Simulation summary

1. Rb2Te5 (rubidium telluride) in #12: TPSSh calculated smallest valence-to-conduction band gap at the same k-point 1.187 eV
2. Li2Cd2PAs in #160: HSE06 calculated smallest valence-to-conduction band gap at the same k-point 1.019 eV
3. MgCd2HgTe4 (magnesium cadmium mercury telluride) in #6: HSE06 calculated smallest valence-to-conduction band gap at the same k-point 1.279 eV
4. ZnS in P63mc: HSE06 calculated smallest valence-to-conduction band gap at the same k-point 3.325 eV [measured: ZnS (zincblende, F-43m): band gap = 3.7 eV (300 K)]